DFT results

crystal  space group  method  result
Ca5In4Ge (calcium indium germanide)  P4/mmm  DFT-r2SCAN  number of electrons in occupied 5s states per In atom 1.6; centre of gravity of the occupied In 5s states with respect to the Fermi energy -5.31 eV; number of electrons in occupied 5p states per In atom 2.7; centre of gravity of the occupied In 5p states with respect to the Fermi energy -1.62 eV; number of electrons in occupied 4s states per Ge atom 1.8; centre of gravity of the occupied Ge 4s states with respect to the Fermi energy -8.15 eV
Sc2ZnSi2  C2/m  DFT-r2SCAN  number of electrons in occupied 3d states per Sc atom 2.0; centre of gravity of the occupied Sc 3d states with respect to the Fermi energy -1.92 eV; number of electrons in occupied 3d states per Zn atom 9.9; centre of gravity of the occupied Zn 3d states with respect to the Fermi energy -8.05 eV; number of electrons in occupied 3p states per Si atom 3.4; centre of gravity of the occupied Si 3p states with respect to the Fermi energy -3.38 eV
intermetallic La2MgPd4Sn3  P-4m2  DFT-r2SCAN  number of electrons in occupied 5s states per Sn atom 1.4; centre of gravity of the occupied Sn 5s states with respect to the Fermi energy -7.70 eV; number of electrons in occupied 5p states per Sn atom 2.9; centre of gravity of the occupied Sn 5p states with respect to the Fermi energy -2.66 eV
Sc2BaSb2O  P4/mmm  r2SCAN+rVV10  number of electrons in occupied 5p states per Ba atom 6.0; centre of gravity of the occupied Ba 5p states with respect to the Fermi energy -13.89 eV; number of electrons in occupied 3d states per Sc atom 1.6; centre of gravity of the occupied Sc 3d states with respect to the Fermi energy -2.89 eV; number of electrons in occupied 5s states per Sb atom 1.7; centre of gravity of the occupied Sb 5s states with respect to the Fermi energy -9.04 eV
Sc3AlN (scandium aluminum nitride)  Cmmm  DFT-r2SCAN  number of electrons in occupied 3d states per Sc atom 1.8; centre of gravity of the occupied Sc 3d states with respect to the Fermi energy -2.08 eV; number of electrons in occupied 3p states per Al atom 2.7; centre of gravity of the occupied Al 3p states with respect to the Fermi energy -2.06 eV; number of electrons in occupied 2p states per N atom 4.2; centre of gravity of the occupied N 2p states with respect to the Fermi energy -4.42 eV
intermetallic AgAu2Sn6  C2/m  DFT-r2SCAN  number of electrons in occupied 5p states per Sn atom 2.6; centre of gravity of the occupied Sn 5p states with respect to the Fermi energy -3.27 eV
C12H8N4O14Pr2  C2/c  r2SCAN+rVV10  number of electrons in occupied 5d states per Pr atom 1.1; VBM-referenced center of mass of the occupied Pr 5d partial DOS -3.91 eV; number of electrons in occupied 2p states per C atom 2.2; VBM-referenced center of mass of the occupied C 2p partial DOS -5.56 eV; number of electrons in occupied 2p states per O atom 4.7; VBM-referenced center of mass of the occupied O 2p partial DOS -3.13 eV
PbZrP2O8  C2/m  DFT-r2SCAN  number of electrons in occupied 3p states per P atom 1.0; VBM-referenced center of mass of the occupied P 3p partial DOS -4.93 eV; number of electrons in occupied 2p states per O atom 5.0; VBM-referenced center of mass of the occupied O 2p partial DOS -2.69 eV